First-principles data

Crystal; Symmetry; System; Theory; Mean atomic volume [Å^3/atom]
ilmenite-type ZnGeO3; R-3; +2.4% biaxial strain in the (0001) plane; rigid-ion Morse (force field); 10